| formula | symmetry | theory | result |
|---|---|---|---|
| Na3Li2Ni3N3 | P-62m | r²SCAN | cell volume V 154.9 Å³; number of atoms in the cell 11 |
| Ni2CoO4 | Pmma | r²SCAN+U | cell volume V 139.7 Å³; number of formula units Z 2 |
| In2Ge2Ga2TeSe5 | Amm2 | GGA-PBEsol | cell volume V 553.5 Å³; number of formula units Z 2 |
| ZrTiVO6 | Pna21 | r²SCAN+U | cell volume V (Z = 4) 377.3 Å³ |
| MgZnCdO3 | Cm | r²SCAN+D3(BJ) | cell volume V (24 atoms) 312.8 Å³ |
| Hg3ZnTe4 | Pmm2 | WC | cell volume V (8 atoms) 257.3 Å³; volume per atom 32.16 Å³ |
| In3GaAl2Sb6 | Pmm2 | PET-MAD-S 1.6 (machine-learned potential) | cell volume V (Z = 1) 384.7 Å³; volume per atom 32.05 Å³ |
| NiAg4Cu2 | I4/mmm | r²SCAN | cell volume V 220.2 Å³; number of formula units Z 2; volume per atom 15.73 Å³ |